Calculated properties

When RhCuAl2 (P4/mmm) is calculated with PBEsol, the unit cell volume is 52.61 Å³ and the number of atoms in the cell is 4.

When LaNi4Zn (P-6m2) is calculated with PBEsol, the unit cell volume is 85.68 Å³ and the number of formula units Z is 1.

We ran r²SCAN on Te (Pm-3m) and found that its unit cell volume (1 atom) is 32.39 Å³.

We ran PET-OMat-S (machine-learned potential) on Ge2Si (P3m1) and found that its unit cell volume is 135.3 Å³ and its number of atoms in the cell is 6.

We ran r2SCAN+rVV10 on SrGeN2 (R-3m) and found that its unit cell volume (hexagonal axes) is 149.0 Å³ and its number of formula units Z is 3.

When CdI2-type HfTe2 is calculated with r2SCAN+D3(BJ), the unit cell volume (3 atoms) is 92.12 Å³.

When Sr4TiTa3O12 (Cmmm) is calculated with r²SCAN, the unit cell volume (40 atoms) is 514.4 Å³.

When Ba3YbTa2O9 (P-3m1) is calculated with r²SCAN, the unit cell volume is 220.1 Å³ and the number of formula units Z is 1.

When PdSi (P213) is calculated with MACE-MPA-0 (machine-learned potential), the unit cell volume (8 atoms) is 113.2 Å³.

When HfPd2Si2 (I4/mmm) is calculated with LDA, the unit cell volume (Z = 2) is 150.7 Å³.

We ran r²SCAN on Mo2CrPdN (P4/mmm) (remark: doubtful) and found that its unit cell volume (Z = 1) is 66.17 Å³ and its volume per atom is 13.23 Å³.

When SiTeS (Cc) is calculated with r2SCAN+rVV10, the unit cell volume (Z = 4) is 334.3 Å³.